Simulation summary

| compound | symmetry | functional | electronic density of states at the Fermi level N(EF) [per eV per atom] |
|---|---|---|---|
| La4ZnSe3 | I4/mmm | r2SCAN+rVV10 | 0.46 |
| triclinic YMo6Se4S4 | P1, triclinic | r2SCAN meta-GGA | 0.50 |
| Y3Pt2Zn4 | C2/m | r2SCAN meta-GGA | 0.61 |
| dhcp lanthanum | P6_3/mmc, hexagonal | r2SCAN meta-GGA | 1.63 |
| orthorhombic FePt5Ga2 | Cmmm, orthorhombic | r2SCAN meta-GGA | 0.27 |
| orthorhombic La5Co5Ga | Cmcm, orthorhombic | r2SCAN meta-GGA | 0.71 |
| tetragonal ZrRhPdAl | I-4m2, tetragonal | r2SCAN meta-GGA | 0.23 |
| CaPdAgSn | F-43m | r2SCAN meta-GGA | 0.38 |
| monoclinic Ni3TeSe | P2_1/m, monoclinic | r2SCAN meta-GGA | 0.60 |
| hexagonal SrCu2Ga3 | P6/mmm, hexagonal | r2SCAN meta-GGA | 0.26 |
| orthorhombic ScMg3Ag2 | Pmc2_1, orthorhombic | r2SCAN meta-GGA | 0.53 |
| trigonal ScRh3In2 | P-3m1, trigonal | r2SCAN meta-GGA | 0.34 |